{"formula": "rhombohedral HfOHI", "sg": "R-3m, rhombohedral", "xc": "rVV10", "lowest optical phonon frequency at Γ (imaginary shown as negative) [cm^-1]": 50.88}